[DFT-r2SCAN] CuGeY in P6₃/mmc: main component V_zz of the EFG tensor at Ge = 0.51 ×10²¹ V/m², (V_xx − V_yy)/V_zz at the Ge site = 0.00, abs(C_Q) for Ge = 2.42 MHz, highest Ge NQR frequency = 0.403 MHz